Simulation summary

Task: estimate the r2SCAN+D3(BJ)-ATM result for CdHgMgS3 [Imm2].
Answer: unit-cell volume 292.1 Å³ and number of atoms in the cell 12

Q: What does HSE06 give for Cd5Sn3Se8 [R-3m]?
A: The cell volume (hexagonal axes, Z = 3) is 1180 Å³.

Q: What does revPBE+D3 give for Li2AuCl3 [Cmcm]?
A: The cell volume (Z = 4) is 449.8 Å³ and the volume per atom is 18.74 Å³.

Task: estimate the optB88-vdW result for ZrSe2 [P-3m1].
Answer: conventional cell volume (Z = 1) 78.03 Å³ and volume per atom 26.01 Å³